With r2SCAN+rVV10, we obtain for non-crystalline Ge₄₀Sb₂₆Se₂₀Te₁₄ (remark: a learned potential made the glass) a harmonic specific heat at 500 K of 0.260 J/g·K and a harmonic specific heat at 600 K of 0.262 J/g·K.
Calculations on Al₂AuIr₂NiTi₂ [P-4m2] with r2SCAN yield a closest Ir–Al contact distance of 2.61 Å, a closest Ni–Al contact distance of 2.61 Å, a closest Ti–Ir contact distance of 2.61 Å, a closest Ti–Ni contact distance of 2.61 Å and a closest Au–Al contact distance of 2.76 Å.